[r2SCAN meta-GGA] Cs2KAgF6 (Fm-3m): vibrational entropy at 50 K = 64 J/(mol K), vibrational entropy at 100 K = 152 J/(mol K), vibrational entropy at 200 K = 281 J/(mol K), vibrational entropy at 298 K = 369 J/(mol K), vibrational entropy at 600 K = 535 J/(mol K), vibrational entropy at 1000 K = 660 J/(mol K)
[r2SCAN meta-GGA] Ni2SeS (Cmm2): isochoric molar heat capacity at 50 K = 26.4 J/(mol K), isochoric molar heat capacity at 100 K = 56.0 J/(mol K), isochoric molar heat capacity at 200 K = 83.2 J/(mol K), isochoric molar heat capacity at 298 K = 91.6 J/(mol K), isochoric molar heat capacity at 600 K = 97.6 J/(mol K), isochoric molar heat capacity at 1000 K = 98.8 J/(mol K)
[r2SCAN meta-GGA] Ti4TaIn3 (I4/mmm): E_hull = 17 meV/atom, cohesive energy Ec = 4.44 eV atom⁻¹, DOS at the Fermi level = 0.42 per eV per atom, unrenormalised electronic heat capacity coefficient = 7.92 mJ/(mol K²), calculated density = 8.08 g cm⁻³, heat of formation with spin-orbit effects included = -0.207 eV atom⁻¹
[r2SCAN meta-GGA] NiAsP (P213): E_hull = 32 meV/atom, cohesive energy Ec = 3.96 eV atom⁻¹, DOS at the Fermi level = 0.14 per eV per atom, unrenormalised electronic heat capacity coefficient = 1.02 mJ/(mol K²), calculated density = 6.24 g cm⁻³
[PBEsol+DMFT] Nb4N3 (Fmmm): Sommerfeld coefficient γ = 7.959 mJ/(mol K²)
[r2SCAN meta-GGA] LaYPd4Ga2 (Pmc21): E_hull = 5 meV/atom, cohesive energy Ec = 4.67 eV atom⁻¹, DOS at the Fermi level = 0.41 per eV per atom, unrenormalised electronic heat capacity coefficient = 7.76 mJ/(mol K²), calculated density = 8.65 g cm⁻³
[r2SCAN meta-GGA] Mg14NbCu (P-6m2): E_hull = 105 meV/atom, cohesive energy Ec = 2.06 eV atom⁻¹, DOS at the Fermi level = 0.42 per eV per atom, unrenormalised electronic heat capacity coefficient = 15.7 mJ/(mol K²), calculated density = 2.46 g cm⁻³
[r2SCAN meta-GGA] Ba2TiOF6 (Cc): isochoric molar heat capacity at 50 K = 54 J/(mol K), isochoric molar heat capacity at 100 K = 121 J/(mol K), isochoric molar heat capacity at 200 K = 188 J/(mol K), isochoric molar heat capacity at 298 K = 215 J/(mol K), isochoric molar heat capacity at 600 K = 239 J/(mol K), isochoric molar heat capacity at 1000 K = 246 J/(mol K)
[r2SCAN meta-GGA] Mo2CuAl5 (P4/mmm): E_hull = 50 meV/atom, cohesive energy Ec = 4.45 eV atom⁻¹, DOS at the Fermi level = 0.10 per eV per atom, unrenormalised electronic heat capacity coefficient = 1.84 mJ/(mol K²), calculated density = 5.59 g cm⁻³
[r2SCAN+U+rVV10] CrI2F2 (Cmmm): E_hull = 124 meV/atom, DOS at the Fermi level = 0.19 per eV per atom, unrenormalised electronic heat capacity coefficient = 2.30 mJ/(mol K²), calculated density = 4.85 g cm⁻³, heat of formation with spin-orbit effects included = -1.648 eV atom⁻¹
[r2SCAN meta-GGA] Hf2ZrTaN (P4/mmm): E_hull = 89 meV/atom, cohesive energy Ec = 6.98 eV atom⁻¹, DOS at the Fermi level = 0.53 per eV per atom, unrenormalised electronic heat capacity coefficient = 6.25 mJ/(mol K²), calculated density = 12.06 g cm⁻³, heat of formation with spin-orbit effects included = -0.754 eV atom⁻¹
[r2SCAN, harmonic] KNa8In4 (I4/mmm): high-to-low edge ratio of the lowest-lying vibrational band gap at the r2SCAN level (1 if no gap opens) = 1, r2SCAN ZPE = 18.2 meV/atom, entropy of lattice vibrations at 298 K at the r2SCAN level = 607 J/(mol K)
[r2SCAN meta-GGA] MgHfIr2 (P4/mmm): E_hull = 43 meV/atom, cohesive energy Ec = 6.45 eV atom⁻¹, DOS at the Fermi level = 0.11 per eV per atom, unrenormalised electronic heat capacity coefficient = 1.00 mJ/(mol K²), calculated density = 15.25 g cm⁻³, heat of formation with spin-orbit effects included = -0.853 eV atom⁻¹
[r2SCAN, harmonic] MgBeS2 (I-42d): high-to-low edge ratio of the lowest-lying vibrational band gap at the r2SCAN level (1 if no gap opens) = 1.17, r2SCAN ZPE = 58.8 meV/atom, entropy of lattice vibrations at 298 K at the r2SCAN level = 80.8 J/(mol K)
[r2SCAN meta-GGA] Ca3ScAl8 (R3m): E_hull = 27 meV/atom, cohesive energy Ec = 3.63 eV atom⁻¹, DOS at the Fermi level = 0.43 per eV per atom, unrenormalised electronic heat capacity coefficient = 12.1 mJ/(mol K²), calculated density = 2.60 g cm⁻³
[PBEsol+DMFT] Cu2PbS2Te (Imm2), at 0.5 GPa: Sommerfeld coefficient γ = 11.544 mJ/(mol K²)
[r2SCAN meta-GGA] Co2Zn (I4/mmm): E_hull = 50 meV/atom, cohesive energy Ec = 3.63 eV atom⁻¹, DOS at the Fermi level = 0.52 per eV per atom, unrenormalised electronic heat capacity coefficient = 3.69 mJ/(mol K²), calculated density = 8.77 g cm⁻³
[r2SCAN+rVV10, quasi-harmonic to first order, at constant pressure, with the electrons' part, if any] Sc4Sb3Te (Cmmm): r2SCAN isobaric heat capacity at room temperature = 195.2 J/(mol K)
[r2SCAN+rVV10] La-Mg-Hf-O glass (cation ratio La:Mg:Hf = 67:23:10) (remark: a learned potential made the glass): vibrational contribution to the entropy at room temperature = 2.92 k_B per atom, ZPVE = 54.0 meV/atom
[r2SCAN meta-GGA] Ca5LaZn6 (Cmmm): E_hull = 20 meV/atom, cohesive energy Ec = 2.19 eV atom⁻¹, DOS at the Fermi level = 0.64 per eV per atom, unrenormalised electronic heat capacity coefficient = 18.1 mJ/(mol K²), calculated density = 4.09 g cm⁻³
[r2SCAN meta-GGA] Mg2Pt3Ge (R-3m): E_hull = 31 meV/atom, cohesive energy Ec = 4.80 eV atom⁻¹, DOS at the Fermi level = 0.27 per eV per atom, unrenormalised electronic heat capacity coefficient = 3.78 mJ/(mol K²), calculated density = 11.78 g cm⁻³, heat of formation with spin-orbit effects included = -0.717 eV atom⁻¹
[PBEsol+DMFT] YCo2Ge2 (I4/mmm): Sommerfeld coefficient γ = 9.685 mJ/(mol K²)
[r2SCAN meta-GGA] YPd2In3 (Immm): E_hull = 64 meV/atom, cohesive energy Ec = 3.90 eV atom⁻¹, DOS at the Fermi level = 0.49 per eV per atom, unrenormalised electronic heat capacity coefficient = 6.96 mJ/(mol K²), calculated density = 8.31 g cm⁻³
[PBEsol+DMFT] FeAlGe (P4/nmm): Sommerfeld coefficient γ = 5.013 mJ/(mol K²)